Computed values

Task: estimate the r²SCAN result for hexagonal CaNi<sub>2</sub>Zn<sub>9</sub> (space group P6/mmm).
Answer: calcium 3d density of states at the Fermi energy per eV per calcium atom 0.51, nickel 3d density of states at the Fermi energy per eV per nickel atom 0.64 and zinc 3d density of states at the Fermi energy per eV per zinc atom 0.008

Q: What does r²SCAN give for tetragonal La<sub>2</sub>Rh<sub>4</sub>ZnGa<sub>3</sub> (space group P-4m2)?
A: The lanthanum 5d density of states at the Fermi energy per eV per lanthanum atom is 0.54, the lanthanum 4f density of states at the Fermi energy per eV per lanthanum atom is 0.061, the rhodium 4d density of states at the Fermi energy per eV per rhodium atom is 0.34, the zinc 3d density of states at the Fermi energy per eV per zinc atom is 0.010, the gallium 4s density of states at the Fermi energy per eV per gallium atom is 0.056 and the gallium 4p density of states at the Fermi energy per eV per gallium atom is 0.41.

Task: estimate the r²SCAN result for CaMgSi2 (space group Pnma).
Answer: calcium 3d density of states at the Fermi energy per eV per calcium atom 0.12 and silicon 3p density of states at the Fermi energy per eV per silicon atom 0.13

Q: What does r²SCAN give for monoclinic ZrTi<sub>4</sub>Ru (space group C2/m)?
A: The zirconium 4d density of states at the Fermi energy per eV per zirconium atom is 0.62, the titanium 3d density of states at the Fermi energy per eV per titanium atom is 0.94 and the ruthenium 4d density of states at the Fermi energy per eV per ruthenium atom is 0.16.

Q: What does r²SCAN give for tetragonal Ba<sub>2</sub>RhPd<sub>3</sub>In<sub>4</sub> (space group P-4m2)?
A: The barium 5d density of states at the Fermi energy per eV per barium atom is 0.63, the rhodium 4d density of states at the Fermi energy per eV per rhodium atom is 0.94, the palladium 4d density of states at the Fermi energy per eV per palladium atom is 0.26, the indium 5s density of states at the Fermi energy per eV per indium atom is 0.073 and the indium 5p density of states at the Fermi energy per eV per indium atom is 0.72.

Q: What does r²SCAN give for LiYPb2 (space group P4/mmm)?
A: The yttrium 4d density of states at the Fermi energy per eV per yttrium atom is 0.62, the lead 6s density of states at the Fermi energy per eV per lead atom is 0.046 and the lead 6p density of states at the Fermi energy per eV per lead atom is 0.35.

Q: What does r²SCAN give for orthorhombic BaIrIn<sub>3</sub> (space group Pnma)?
A: The barium 5d density of states at the Fermi energy per eV per barium atom is 0.54, the iridium 5d density of states at the Fermi energy per eV per iridium atom is 0.57, the indium 5s density of states at the Fermi energy per eV per indium atom is 0.054 and the indium 5p density of states at the Fermi energy per eV per indium atom is 0.41.

Q: What does r²SCAN give for orthorhombic FeAl<sub>3</sub> (space group Cmcm)?
A: The iron 3d density of states at the Fermi energy per eV per iron atom is 0.39 and the aluminum 3p density of states at the Fermi energy per eV per aluminum atom is 0.12.

Task: estimate the r²SCAN result for trigonal HfW<sub>3</sub>Fe<sub>8</sub> (space group P3m1).
Answer: hafnium 5d density of states at the Fermi energy per eV per hafnium atom 0.86, tungsten 5d density of states at the Fermi energy per eV per tungsten atom 1.28 and iron 3d density of states at the Fermi energy per eV per iron atom 0.57

Task: estimate the r²SCAN result for hexagonal HfTaPd<sub>6</sub> (space group P6<sub>3</sub>/mmc).
Answer: hafnium 5d density of states at the Fermi energy per eV per hafnium atom 0.17, tantalum 5d density of states at the Fermi energy per eV per tantalum atom 1.17 and palladium 4d density of states at the Fermi energy per eV per palladium atom 0.10

Q: What does r²SCAN give for cubic K<sub>2</sub>LiZnF<sub>6</sub> (space group Fm-3m)?
A: The zinc 3d density of states at the Fermi energy per eV per zinc atom is 1.03 and the fluorine 2p density of states at the Fermi energy per eV per fluorine atom is 0.54.

Task: estimate the r²SCAN result for ScZrZn (space group Cmcm).
Answer: scandium 3d density of states at the Fermi energy per eV per scandium atom 0.81, zirconium 4d density of states at the Fermi energy per eV per zirconium atom 0.83 and zinc 3d density of states at the Fermi energy per eV per zinc atom 0.012

Task: estimate the r²SCAN result for tetragonal Ta<sub>4</sub>Rh<sub>5</sub>In (space group P4/mmm).
Answer: tantalum 5d density of states at the Fermi energy per eV per tantalum atom 0.96, rhodium 4d density of states at the Fermi energy per eV per rhodium atom 0.39, indium 5s density of states at the Fermi energy per eV per indium atom 0.027 and indium 5p density of states at the Fermi energy per eV per indium atom 0.16

Q: What does r²SCAN give for tetragonal Ti<sub>5</sub>Ru<sub>4</sub>Ag (space group P4/mmm)?
A: The titanium 3d density of states at the Fermi energy per eV per titanium atom is 0.66, the ruthenium 4d density of states at the Fermi energy per eV per ruthenium atom is 0.18 and the silver 4d density of states at the Fermi energy per eV per silver atom is 0.10.

Task: estimate the r²SCAN result for tetragonal Hf<sub>2</sub>MoRu (space group P4/mmm).
Answer: hafnium 5d density of states at the Fermi energy per eV per hafnium atom 0.46, molybdenum 4d density of states at the Fermi energy per eV per molybdenum atom 1.18 and ruthenium 4d density of states at the Fermi energy per eV per ruthenium atom 0.37

Task: estimate the r²SCAN result for orthorhombic Zr<sub>3</sub>Zn<sub>5</sub> (space group Amm2).
Answer: zirconium 4d density of states at the Fermi energy per eV per zirconium atom 0.96 and zinc 3d density of states at the Fermi energy per eV per zinc atom 0.012